{"compound": "CuPS", "space_group": "Pnma", "method": "r²SCAN+rVV10", "unit cell volume [Å³]": 205.1, "number of atoms in the cell": 12}